Calculated properties

Formula & Symmetry & Functional & Result \\
\hline
CuO₂₄P₆Sn₂Ti₃ & P1 & r2SCAN+U & nearest neighbours (P–O) 1.50 Å; nearest neighbours (Ti–O) 1.84 Å; nearest neighbours (Cu–O) 1.90 Å; nearest neighbours (Sn–O) 2.14 Å \\
Ca₆RhTe₂ & P6̄2m & r2SCAN+rVV10 & nearest neighbours (Ca–Rh) 2.97 Å; nearest neighbours (Ca–Te) 3.25 Å \\
RbNp(AsO4)2 & R-3 & r2SCAN+U & nearest neighbours (As–O) 1.63 Å; nearest neighbours (Np–O) 2.14 Å; nearest neighbours (Rb–O) 3.13 Å \\
C₆H₄CuN₆O₄ & C2/m & r2SCAN+rVV10 & nearest neighbours (C–H) 1.08 Å; nearest neighbours (O–N) 1.23 Å; nearest neighbours (C–N) 1.33 Å; nearest neighbours (C–C) 1.39 Å; nearest neighbours (Cu–N) 1.99 Å \\
CaCuPdZn & R3m & DFT (r2SCAN) & nearest neighbours (Cu–Zn) 2.51 Å; nearest neighbours (Pd–Zn) 2.53 Å; nearest neighbours (Ca–Cu) 2.85 Å \\
Al₂Cu₄LaMg & R3̄m & DFT (r2SCAN) & nearest neighbours (Cu–Al) 2.49 Å; nearest neighbours (Mg–Cu) 2.51 Å; nearest neighbours (La–Cu) 3.14 Å \\
Au₂MgZn₂ & I4/mmm & DFT (r2SCAN) & nearest neighbours (Zn–Zn) 2.56 Å; nearest neighbours (Au–Zn) 2.66 Å; nearest neighbours (Mg–Au) 2.90 Å \\
Rb2SrGeBr6 & P21/c & r2SCAN+rVV10 & nearest neighbours (Ge–Br) 2.79 Å; nearest neighbours (Sr–Br) 3.00 Å; nearest neighbours (Rb–Br) 3.40 Å \\
Al₂Rh & Fd3̄m & DFT (r2SCAN) & nearest neighbours (Rh–Al) 2.49 Å \\
GdGeO₆Sb & P312 & DFT (r2SCAN) & nearest neighbours (Ge–O) 1.90 Å; nearest neighbours (Sb–O) 1.98 Å; nearest neighbours (Gd–O) 2.35 Å \\
HfZr5 & P6/mmm & DFT (r2SCAN) & nearest neighbours (Zr–Zr) 2.90 Å; nearest neighbours (Hf–Zr) 3.14 Å \\
HO₃V & P2₁/m & r2SCAN+rVV10 & nearest neighbours (O–H) 1.00 Å; nearest neighbours (V–O) 1.59 Å \\
LiSr₈ & I4/mmm & DFT (r2SCAN) & nearest neighbours (Li–Sr) 3.93 Å; nearest neighbours (Sr–Sr) 4.04 Å \\
Se₇Si₃Y₁₀ & C2/m & DFT (r2SCAN) & nearest neighbours (Y–Si) 2.80 Å; nearest neighbours (Y–Se) 2.89 Å \\
B₂Ba₂NiO₆ & C2/m & r2SCAN+U & nearest neighbours (B–O) 1.38 Å; nearest neighbours (Ni–O) 2.10 Å; nearest neighbours (Ba–O) 2.72 Å \\
CeP₆Sr₃Th₂ & C2/m & r2SCAN+rVV10 & nearest neighbours (Ce–P) 2.88 Å; nearest neighbours (Th–P) 2.91 Å; nearest neighbours (Sr–P) 3.11 Å \\
CaSi₃ & I4/mmm & DFT (r2SCAN) & nearest neighbours (Si–Si) 2.37 Å; nearest neighbours (Ca–Si) 3.09 Å \\
Ba₃Na₂Pd & Cmmm & DFT (r2SCAN) & nearest neighbours (Ba–Pd) 3.17 Å; nearest neighbours (Na–Na) 3.67 Å \\
As₅BaNi₉ & P6₃/mmc & DFT (r2SCAN) & nearest neighbours (Ni–As) 2.24 Å; nearest neighbours (Ba–As) 3.44 Å \\
CoGa₂Pt₉ & P4/mmm & DFT (r2SCAN) & nearest neighbours (Co–Pt) 2.73 Å; nearest neighbours (Pt–Pt) 2.73 Å; nearest neighbours (Pt–Ga) 2.75 Å \\
Co3SnGe2 & P6/mmm & DFT (r2SCAN) & nearest neighbours (Co–Ge) 2.40 Å; nearest neighbours (Co–Sn) 2.56 Å \\
CrCuTe₄ & C2/m & r2SCAN+rVV10 & nearest neighbours (Cu–Te) 2.51 Å; nearest neighbours (Cr–Te) 2.70 Å \\
ScPd2Bi & Fm-3m & DFT (r2SCAN) & nearest neighbours (Pd–Bi) 2.90 Å; nearest neighbours (Sc–Pd) 2.90 Å \\
PbZr3O8 & I-42m & DFT (r2SCAN) & nearest neighbours (Pb–O) 2.08 Å; nearest neighbours (Zr–O) 2.08 Å \\